DFT results

formula & symmetry & theory & bulk modulus B$_0$ [GPa] \\
\hline
Y3Al4Si6 & P-3m1 & r2SCAN meta-GGA & 85 \\